DFT results

Mo1 Nb1 Si4 [P4/mmm]
functional: r2SCAN meta-GGA
compression modulus: 199 GPa

rutile stannic oxide
functional: DFT (PBEsol)
compression modulus: 191 GPa
experiment: bulk modulus 212.3 GPa (cassiterite (rutile structure), 298 K, adiabatic)

Ga1 Ir2 Sb1 Ta2 [I-42d]
functional: r2SCAN meta-GGA
compression modulus: 202 GPa

Ta6CrGa [Pm-3]
functional: MACE-MPA-0 (machine-learned potential)
compression modulus: 140 GPa